Calculations on Ni2MnLa (space group P4/mmm) with DFT (r2SCAN) yield a cell volume (Z = 2) of 149.1 Å³. Calculations on In3PAsSb (space group Imm2) with PET-MAD-S 1.6+D3(BJ) (machine-learned potential) yield a unit cell volume (12 atoms) of 348.8 Å³ and a volume per atom of 29.07 Å³. Calculations on fluorite-type CrH2 with DFT (r2SCAN) (remark: not the ground state; doubtful) yield a unit cell volume (12 atoms) of 82.58 Å³. Calculations on high-temperature clinopyroxene CrLiSi2O6 with r²SCAN+U yield a unit-cell volume of 408.4 Å³, a number of atoms in the cell of 40 and a volume per atom of 10.21 Å³. Calculations on Cu2Ca (space group Imma) with DFT (r2SCAN) yield a volume of the unit cell of 217.7 Å³ and a number of atoms in the cell of 12. Calculations on Hf2Se3 (space group C2/m) with hybrid DFT (HSE06) yield a cell volume V (Z = 4) of 446.8 Å³. With DFT (PBE), we obtain for ZnPt3SO5 (space group Pm) a unit-cell volume of 127.0 Å³ and a number of atoms in the cell of 10. Calculations on CaF2-type In2Pt with DFT (PBEsol) yield a unit cell volume (Z = 4) of 261.2 Å³. Calculations on Bi3AsTe3S3 (space group R3m) with r²SCAN+rVV10 yield a conventional cell volume (hexagonal axes, 30 atoms) of 861.3 Å³. With PET-OMat-S (machine-learned potential), we obtain for L12 PdAu3 (space group Pm-3m) a volume of the conventional unit cell (Z = 1) of 68.81 Å³. Calculations on Sc6InBi2S3 (space group C2/m) with MACE-MPA-0 (machine-learned potential) yield a conventional cell volume of 516.5 Å³, a number of atoms in the cell of 24 and a volume per atom of 21.52 Å³. With r²SCANh, we obtain for Li2CoCrO4 (space group Imma) a unit cell volume of 262.7 Å³ and a number of atoms in the cell of 32. With BEEF-vdW, we obtain for Ag2I4BrCl (space group Pm) a unit cell volume of 319.3 Å³, a number of formula units Z of 1 and a volume per atom of 39.92 Å³. With SevenNet-l3i5 (machine-learned potential), we obtain for HfTi2C3 (space group I4/mmm) a cell volume (Z = 2) of 133.4 Å³. With DFT (r2SCAN), we obtain for FeMnYCaC4 (space group Pmm2) a cell volume of 101.7 Å³ and a number of atoms in the cell of 8. Calculations on Al8PdIr2 (space group Immm) with DFT (r2SCAN) yield a volume of the unit cell of 331.8 Å³ and a number of atoms in the cell of 22. Calculations on SnNiOS (space group P-1) with DFT (r2SCAN) yield a conventional cell volume (8 atoms) of 134.2 Å³. With DFT (PBEsol), we obtain for nantokite (CuCl) a cell volume V of 148.6 Å³ and a number of atoms in the cell of 8. With DFT (r2SCAN), we obtain for PbSr2 (space group Fm-3m) a unit cell volume (Z = 4) of 523.6 Å³. Calculations on BiNi2Y6 (space group Immm) with DFT (r2SCAN) yield a unit cell volume (36 atoms) of 952.9 Å³. Calculations on Ga2Ru4CrSc (space group P4/mmm) with DFT (r2SCAN) yield a unit-cell volume (8 atoms) of 111.4 Å³. Calculations on V2HgP2O10 (space group Fdd2) with PBE+U yield a volume of the unit cell (Z = 8) of 1392 Å³. With r²SCAN+U, we obtain for V3Ca5O13 (space group P63/m) a cell volume V (42 atoms) of 580.9 Å³. With DFT (r2SCAN), we obtain for Na2AgAuTe2 (space group P-6m2) a volume of the conventional unit cell (Z = 1) of 158.9 Å³.